Calculated properties

TASK run on K1 La2 Nb1 O6 [No. 12], -1% biaxial strain in the (001) plane finished: calculated Eg (direct) = 5.072 eV
HSE run on Se2 Sr3 Te1 [No. 164] finished: calculated Eg (direct) = 3.208 eV
PBE0 run on Hg3 Pb1 S1 Se3 [No. 156] (remark: doubtful) finished: calculated Eg (direct) = 1.379 eV
r²SCAN run on Cs2Rb2Mg4Sb3As [I4mm] finished: calculated Eg (direct) = 1.545 eV